Computed values

HSE06 hybrid DFT gives zirconium-site aluminum paired with oxygen-site nitrogen in monoclinic zirconium(IV) oxide (remark: Al_Zr–N_O(+6) has rearranged away from the named sites; Al_Zr–N_O(+6) may not be converged; the host may rearrange around Al_Zr(+1)) a pair binding energy for Fermi level at the host's own trapped hole's level (energy cost of separating the pair) of 3.39 eV. HSE06 hybrid DFT predicts that arsenic-site sulfur paired with an arsenic vacancy in CuAu-type InGaAs2 (compositionally ordered alloy) has a pair binding energy for S(As)^+ + V(As)^+ → (S(As)–V(As))^2+ (energy cost of separating the pair) of -0.06 eV and a pair binding energy for S(As)^+ + V(As)^+ + 2 e⁻ → (S(As)–V(As))^0 (energy cost of separating the pair) of 0.02 eV. r2SCAN meta-GGA gives a boron substitutional paired with a tin substitutional in cubic C (carbon) (Fd-3m, no. 227) a pair binding energy for B(C)^- + Sn(C)^0 → (B(C)–Sn(C))^- (energy cost of separating the pair) of -1.10 eV. HSE06 hybrid DFT gives lanthanum-site hafnium paired with a lanthanum vacancy in hexagonal lanthanum sesquioxide (remark: Hf_La–v_La(-4) may not be converged) a pair binding energy for Fermi level at the conduction band minimum (energy cost of separating the pair) of 0.18 eV. HSE06 hybrid DFT gives zirconium-site lanthanum paired with an oxygen vacancy in zircon (ZrSiO4) a pair binding energy for Fermi level at the valence band maximum (energy cost of separating the pair) of 0.69 eV, a pair binding energy for Fermi level in the middle of the gap (energy cost of separating the pair) of 1.18 eV, a pair binding energy for Fermi level at the host's own trapped electron's level (energy cost of separating the pair) of -0.21 eV and a pair binding energy for neutral pair from neutral constituents (energy cost of separating the pair) of 3.48 eV. HSE06 hybrid DFT gives N on O's site next to Zn on Cu's site in Cu2O (Pn-3m) a pair binding energy for N(O)^- + Zn(Cu)^+ → (N(O)–Zn(Cu))^0 (energy cost of separating the pair) of 0.93 eV. HSE06 hybrid DFT gives a germanium substitutional paired with a sulfur substitutional in diamond cubic elemental silicon a pair binding energy for Fermi level at the valence band maximum (energy cost of separating the pair) of 0.10 eV, a pair binding energy for Fermi level in the middle of the gap (energy cost of separating the pair) of 0.13 eV, a pair binding energy for Fermi level at the conduction band minimum (energy cost of separating the pair) of 0.07 eV and a pair binding energy for neutral pair from neutral constituents (energy cost of separating the pair) of 0.07 eV. HSE06 hybrid DFT predicts that germanium-site silicon paired with germanium-site yttrium in quartz-type germanium(IV) oxide (remark: Si_Ge–Y_Ge can rearrange into a lower defect; the host may rearrange around Si_Ge–Y_Ge(+2); Y_Ge can rearrange into a lower defect; the host may rearrange around Y_Ge(+2); a lower state of Y_Ge(+2) may be missing) has a pair binding energy for Fermi level at the host's own trapped hole's level (energy cost of separating the pair) of 0.06 eV.